formula, space group, method, result
NbIr3, P6_3/mmc, r²SCAN, volume of the unit cell (8 atoms) 118.6 Å³
CaAg2Ge2, Fmmm, r²SCAN, volume of the unit cell (Z = 4) 407.2 Å³; volume per atom 20.36 Å³
ScTh2PS4, Pmc2_1, r²SCAN, volume of the unit cell (Z = 2) 353.8 Å³
ScPtAl2, P4/mmm, r²SCAN, volume of the unit cell 67.36 Å³; number of atoms in the cell 4; volume per atom 16.84 Å³
B1 magnesium telluride, -, CHGNet 0.3.0+D3(BJ) (machine-learned potential), volume of the unit cell (Z = 4) 202.5 Å³
KLiS, P63/mmc, BEEF-vdW, volume of the unit cell (6 atoms) 141.3 Å³
Sn4SiGe3, Cm, HSE, volume of the unit cell 452.7 Å³; number of atoms in the cell 16
La17Bi6InO36, P1, r2SCANh, volume of the unit cell (Z = 1) 1072 Å³
Ba2ZrVS6, P-3m1, SevenNet-l3i5 (machine-learned potential), volume of the unit cell (Z = 1) 244.4 Å³; volume per atom 24.44 Å³
HfWO5, I4mm, revTPSS, volume of the unit cell (14 atoms) 272.6 Å³
ZrSnGe2O7, C2, r²SCAN, volume of the unit cell 301.0 Å³; number of formula units Z 2
NaY2Zn8In, Pmm2, CHGNet 0.3.0 (machine-learned potential), volume of the unit cell (Z = 1) 233.6 Å³; volume per atom 19.46 Å³
C11H9F3N2O3, P-1, r2SCAN+rVV10, volume of the unit cell 543.8 Å³; number of atoms in the cell 56
C13H9N3O6S2, P-1, r2SCAN+rVV10, volume of the unit cell 695.6 Å³; number of atoms in the cell 66
YAlH6, R-3m, r2SCAN+rVV10, volume of the unit cell (hexagonal axes) 200.6 Å³; number of atoms in the cell 24
PdTeI, P42/mmc, r2SCAN+rVV10, volume of the unit cell 351.8 Å³; number of atoms in the cell 12
InGaBr4, Pnna, r2SCAN+rVV10, volume of the unit cell 784.1 Å³; number of atoms in the cell 24
lanthanum aluminate, P3m1, SCAN, volume of the unit cell 66.55 Å³; number of formula units Z 1
alpha-selenium dioxide, -, r2SCAN+rVV10, volume of the unit cell 347.5 Å³; number of atoms in the cell 24
Ni8ZnHg5Ge2, Amm2, PET-OMat-S (machine-learned potential), volume of the unit cell 469.1 Å³; number of atoms in the cell 32
MgCuBiBr, P4/mmm, GGA-PBE, volume of the unit cell (4 atoms) 99.29 Å³
H2AsPZrO6, P3m1, HSE06+D3, volume of the unit cell 147.2 Å³; number of formula units Z 1
IrPTe, Pmn2_1, r2SCAN-L, volume of the unit cell (6 atoms) 117.3 Å³
Bi25FeO39, R3, r2SCAN+U, "volume of the unit cell (hexagonal axes, Z = 3) 3221 Å³"
zinc-blende CdTe, F-43m, r²SCAN, volume of the unit cell 281.5 Å³; number of atoms in the cell 8
In7As2P5, R3m, r2SCAN+D3(BJ)-ATM, volume of the unit cell (hexagonal axes) 1101 Å³; number of atoms in the cell 42
BaSi2-type strontium digermanide, -, r2SCAN+rVV10, volume of the unit cell 637.2 Å³; number of formula units Z 8
GeSc2SeTe3, Imm2, GGA-PBE, volume of the unit cell 393.4 Å³; number of formula units Z 2
Nb5Ge3B, P63/mcm, r²SCAN, volume of the unit cell 276.5 Å³; number of atoms in the cell 18; volume per atom 15.36 Å³
Ir2CoSi, Cmcm, r²SCAN, volume of the unit cell (16 atoms) 207.8 Å³; volume per atom 12.99 Å³
HfTaC2, R-3m, GGA-PBEsol, volume of the unit cell (hexagonal axes) 138.2 Å³; number of formula units Z 3; volume per atom 11.52 Å³
CsNaS, P4/nmm, r²SCAN, volume of the unit cell (6 atoms) 182.2 Å³; volume per atom 30.37 Å³